diniobium trioxide (R$\bar{3}$) was studied in r2SCAN + SOC (remark: The undoped crystal's own electrons and holes change the coefficient by 10 μV/K or more up to 10¹⁸ per cm³ at 300 K, up to 10²⁰ at 600 K and up to 10²⁰ at 900 K, and the second set's often at heavier doping and lower temperature too. Those values hang on the gap, and on giving electrons and holes the same relaxation time. r2SCAN usually makes a gap too narrow. HSE06 gives these bands a gap of 0.49 eV), where its undoped conductivity over relaxation time (a, 300 K) equals 0.062 ×10¹⁸ per Ω m s, its undoped conductivity over relaxation time (a, 600 K) equals 1.3 ×10¹⁸ per Ω m s, its undoped conductivity over relaxation time (a, 900 K) equals 3.7 ×10¹⁸ per Ω m s, its undoped conductivity over relaxation time (c, 300 K) equals 0.042 ×10¹⁸ per Ω m s, its undoped conductivity over relaxation time (c, 600 K) equals 0.86 ×10¹⁸ per Ω m s and its undoped conductivity over relaxation time (c, 900 K) equals 2.5 ×10¹⁸ per Ω m s.
tungsten(IV) telluride (R3m) was studied in r2SCAN + SOC (remark: The undoped crystal's own electrons and holes change the coefficient by 10 μV/K or more up to 10¹⁹ per cm³ at 900 K, and the second set's often at heavier doping and lower temperature too. Those values hang on the gap, and on giving electrons and holes the same relaxation time. r2SCAN usually makes a gap too narrow. HSE06 gives these bands a gap of 0.96 eV), where its undoped conductivity over relaxation time (a, 600 K) equals 0.0077 ×10¹⁸ per Ω m s, its undoped conductivity over relaxation time (a, 900 K) equals 0.17 ×10¹⁸ per Ω m s, its undoped conductivity over relaxation time (c, 600 K) equals 0.0020 ×10¹⁸ per Ω m s and its undoped conductivity over relaxation time (c, 900 K) equals 0.048 ×10¹⁸ per Ω m s.
Ca3GeO (Pnma) was studied in HSE06 + SOC, where its undoped conductivity over relaxation time (c, 300 K) equals 4.2e-06 ×10¹⁸ per Ω m s, its undoped conductivity over relaxation time (c, 600 K) equals 0.0074 ×10¹⁸ per Ω m s and its undoped conductivity over relaxation time (c, 900 K) equals 0.12 ×10¹⁸ per Ω m s.
Within r2SCAN + SOC, CuGeSe$_7$Y$_3$ (P6$_3$) is found to have a undoped conductivity over relaxation time (900 K) of 0.0011 ×10¹⁸ per Ω m s.
MgMo$_3$S$_4$ (P$\bar{1}$) was studied in r2SCAN + SOC (remark: The undoped crystal's own electrons and holes change the coefficient by 10 μV/K or more up to 10¹⁸ per cm³ at 900 K, and the second set's often at heavier doping and lower temperature too. Those values hang on the gap, and on giving electrons and holes the same relaxation time. r2SCAN usually makes a gap too narrow. HSE06 gives these bands a gap of 1.89 eV), where its undoped conductivity over relaxation time (best conducting, 900 K) equals 0.0046 ×10¹⁸ per Ω m s, its undoped conductivity over relaxation time (second, 900 K) equals 0.0040 ×10¹⁸ per Ω m s and its undoped conductivity over relaxation time (third, 900 K) equals 0.0027 ×10¹⁸ per Ω m s.
O$_3$SnTa (C2) was studied in HSE06 + SOC, where its undoped conductivity over relaxation time (third, 300 K) equals 0.018 ×10¹⁸ per Ω m s, its undoped conductivity over relaxation time (third, 600 K) equals 0.054 ×10¹⁸ per Ω m s and its undoped conductivity over relaxation time (third, 900 K) equals 0.091 ×10¹⁸ per Ω m s.
Within r2SCAN + SOC, terbium disulfide (P2$_1$/c) (remark: The undoped crystal's own electrons and holes change the coefficient by 10 μV/K or more up to 10¹⁸ per cm³ at 600 K and up to 10¹⁹ at 900 K, and the second set's often at heavier doping and lower temperature too. Those values hang on the gap, and on giving electrons and holes the same relaxation time. r2SCAN usually makes a gap too narrow. In the DFT code and without spin-orbit coupling, HSE06 gives these bands a gap of 1.06 eV) is found to have a undoped conductivity over relaxation time (600 K) of 0.017 ×10¹⁸ per Ω m s and a undoped conductivity over relaxation time (900 K) of 0.23 ×10¹⁸ per Ω m s.
delafossite-type copper tantalum nitride was studied in r2SCAN + SOC (remark: The undoped crystal's own electrons and holes change the coefficient by 10 μV/K or more up to 10¹⁸ per cm³ at 600 K and up to 10¹⁹ at 900 K, and the second set's often at heavier doping and lower temperature too. Those values hang on the gap, and on giving electrons and holes the same relaxation time. r2SCAN usually makes a gap too narrow. HSE06 gives these bands a gap of 1.45 eV), where its undoped conductivity over relaxation time (a, 600 K) equals 0.011 ×10¹⁸ per Ω m s, its undoped conductivity over relaxation time (a, 900 K) equals 0.21 ×10¹⁸ per Ω m s, its undoped conductivity over relaxation time (c, 600 K) equals 0.0080 ×10¹⁸ per Ω m s and its undoped conductivity over relaxation time (c, 900 K) equals 0.17 ×10¹⁸ per Ω m s.
Within HSE06 + SOC, AlGaSb$_2$ (I$\bar{4}$2d) is found to have a undoped conductivity over relaxation time (a, 600 K) of 4.8e-05 ×10¹⁸ per Ω m s, a undoped conductivity over relaxation time (a, 900 K) of 0.0053 ×10¹⁸ per Ω m s, a undoped conductivity over relaxation time (c, 600 K) of 4.4e-05 ×10¹⁸ per Ω m s and a undoped conductivity over relaxation time (c, 900 K) of 0.0049 ×10¹⁸ per Ω m s.
Within r2SCAN + SOC, defect chalcopyrite cadmium gallium telluride is found to have a undoped conductivity over relaxation time (900 K) of 0.0015 ×10¹⁸ per Ω m s.
Al$_2$As$_4$Sr$_3$ (C2/c) was studied in r2SCAN + SOC, where its undoped conductivity over relaxation time (best conducting, 900 K) equals 0.00095 ×10¹⁸ per Ω m s, its undoped conductivity over relaxation time (second, 900 K) equals 0.00047 ×10¹⁸ per Ω m s and its undoped conductivity over relaxation time (third, 900 K) equals 0.00030 ×10¹⁸ per Ω m s.
Within HSE06 + SOC, HgZnSe2 (I-42d) is found to have a undoped conductivity over relaxation time (a, 600 K) of 0.00046 ×10¹⁸ per Ω m s, a undoped conductivity over relaxation time (a, 900 K) of 0.017 ×10¹⁸ per Ω m s, a undoped conductivity over relaxation time (c, 600 K) of 0.00045 ×10¹⁸ per Ω m s and a undoped conductivity over relaxation time (c, 900 K) of 0.017 ×10¹⁸ per Ω m s.
Within HSE06 + SOC, Bi$_2$MgTe$_4$ (R$\bar{3}$m) is found to have a undoped conductivity over relaxation time (a, 300 K) of 0.039 ×10¹⁸ per Ω m s, a undoped conductivity over relaxation time (a, 600 K) of 0.50 ×10¹⁸ per Ω m s, a undoped conductivity over relaxation time (a, 900 K) of 1.5 ×10¹⁸ per Ω m s, a undoped conductivity over relaxation time (c, 300 K) of 0.0063 ×10¹⁸ per Ω m s, a undoped conductivity over relaxation time (c, 600 K) of 0.071 ×10¹⁸ per Ω m s and a undoped conductivity over relaxation time (c, 900 K) of 0.20 ×10¹⁸ per Ω m s.
Within HSE06 + SOC, Bi$_2$NiRuZr$_2$ (I$\bar{4}$2d) is found to have a undoped conductivity over relaxation time (a, 600 K) of 0.0090 ×10¹⁸ per Ω m s, a undoped conductivity over relaxation time (a, 900 K) of 0.16 ×10¹⁸ per Ω m s, a undoped conductivity over relaxation time (c, 600 K) of 0.0063 ×10¹⁸ per Ω m s and a undoped conductivity over relaxation time (c, 900 K) of 0.10 ×10¹⁸ per Ω m s.
Within HSE06 + SOC, Bi$_2$GeS$_4$ (R$\bar{3}$m) is found to have a undoped conductivity over relaxation time (a, 600 K) of 0.0072 ×10¹⁸ per Ω m s, a undoped conductivity over relaxation time (a, 900 K) of 0.14 ×10¹⁸ per Ω m s, a undoped conductivity over relaxation time (c, 600 K) of 0.0034 ×10¹⁸ per Ω m s and a undoped conductivity over relaxation time (c, 900 K) of 0.058 ×10¹⁸ per Ω m s.
Within r2SCAN + SOC, BeSb$_2$Sn (I$\bar{4}$2d) (remark: The undoped crystal's own electrons and holes change the coefficient by 10 μV/K or more up to 10¹⁹ per cm³ at 300 K, up to 10¹⁹ at 600 K and up to 10²⁰ at 900 K, and the second set's often at heavier doping and lower temperature too. Those values hang on the gap, and on giving electrons and holes the same relaxation time. r2SCAN usually makes a gap too narrow. HSE06 gives these bands a gap of 0.37 eV) is found to have a undoped conductivity over relaxation time (300 K) of 0.32 ×10¹⁸ per Ω m s, a undoped conductivity over relaxation time (600 K) of 1.7 ×10¹⁸ per Ω m s and a undoped conductivity over relaxation time (900 K) of 4.1 ×10¹⁸ per Ω m s.
Within HSE06 + SOC, Ba$_3$S$_8$Ta$_2$ (P2/m) is found to have a undoped conductivity over relaxation time (900 K) of 0.00096 ×10¹⁸ per Ω m s.
KMgSb (P4/nmm) was studied in HSE06 + SOC, where its undoped conductivity over relaxation time (900 K) equals 0.00020 ×10¹⁸ per Ω m s.
CuSnSeF (P4/nmm) was studied in r2SCAN + SOC (remark: The undoped crystal's own electrons and holes change the coefficient by 10 μV/K or more up to 10¹⁸ per cm³ at 600 K and up to 10¹⁹ at 900 K, and the second set's often at heavier doping and lower temperature too. Those values, of which some even have their sign reversed, hang on the gap, and on giving electrons and holes the same relaxation time. r2SCAN usually makes a gap too narrow. HSE06 gives these bands a gap of 1.23 eV), where its undoped conductivity over relaxation time (600 K) equals 0.013 ×10¹⁸ per Ω m s and its undoped conductivity over relaxation time (900 K) equals 0.27 ×10¹⁸ per Ω m s.
In8As7P (F-43m) was studied in HSE06 + SOC, where its undoped conductivity over relaxation time (300 K) equals 0.00013 ×10¹⁸ per Ω m s, its undoped conductivity over relaxation time (600 K) equals 0.033 ×10¹⁸ per Ω m s and its undoped conductivity over relaxation time (900 K) equals 0.25 ×10¹⁸ per Ω m s.
Ge$_3$Nd$_2$Zn$_6$ (P$\bar{6}$2m) was studied in r2SCAN + SOC (remark: The undoped crystal's own electrons and holes change the coefficient by 10 μV/K or more up to 10²⁰ per cm³ at 300 K, up to 10²¹ at 600 K and up to 10²¹ at 900 K, and the second set's often at heavier doping and lower temperature too. Those values, of which some even have their sign reversed, hang on the overlap, and on giving electrons and holes the same relaxation time. r2SCAN can close a real gap), where its undoped conductivity over relaxation time (300 K) equals 67 ×10¹⁸ per Ω m s, its undoped conductivity over relaxation time (600 K) equals 71 ×10¹⁸ per Ω m s and its undoped conductivity over relaxation time (900 K) equals 77 ×10¹⁸ per Ω m s.
Within r2SCAN + SOC, Ta3AlC2 (P63/mmc) (remark: The undoped crystal's own electrons and holes change the coefficient by 10 μV/K or more up to 10²⁰ per cm³ at 300 K, up to 10²¹ at 600 K and up to 10²¹ at 900 K, and the second set's often at heavier doping and lower temperature too. Those values, of which some even have their sign reversed, hang on the overlap, and on giving electrons and holes the same relaxation time. r2SCAN can close a real gap. HSE06 gives these bands no gap) is found to have a undoped conductivity over relaxation time (a, 300 K) of 35 ×10¹⁸ per Ω m s, a undoped conductivity over relaxation time (a, 600 K) of 45 ×10¹⁸ per Ω m s and a undoped conductivity over relaxation time (a, 900 K) of 59 ×10¹⁸ per Ω m s.
Within HSE06 + SOC, Ge$_4$SSe$_3$ (P$\bar{1}$) is found to have a undoped conductivity over relaxation time (best conducting, 900 K) of 0.0035 ×10¹⁸ per Ω m s, a undoped conductivity over relaxation time (second, 900 K) of 0.0018 ×10¹⁸ per Ω m s and a undoped conductivity over relaxation time (third, 900 K) of 0.0014 ×10¹⁸ per Ω m s.
K$_2$P$_2$Pd (Cmcm) was studied in r2SCAN + SOC (remark: The undoped crystal's own electrons and holes change the coefficient by 10 μV/K or more up to 10¹⁸ per cm³ at 900 K, and the second set's often at heavier doping and lower temperature too. Those values hang on the gap, and on giving electrons and holes the same relaxation time. r2SCAN usually makes a gap too narrow. HSE06 gives these bands a gap of 1.77 eV), where its undoped conductivity over relaxation time (a, 600 K) equals 0.00058 ×10¹⁸ per Ω m s, its undoped conductivity over relaxation time (a, 900 K) equals 0.028 ×10¹⁸ per Ω m s, its undoped conductivity over relaxation time (b, 600 K) equals 8e-05 ×10¹⁸ per Ω m s, its undoped conductivity over relaxation time (b, 900 K) equals 0.0046 ×10¹⁸ per Ω m s, its undoped conductivity over relaxation time (c, 600 K) equals 0.0018 ×10¹⁸ per Ω m s and its undoped conductivity over relaxation time (c, 900 K) equals 0.091 ×10¹⁸ per Ω m s.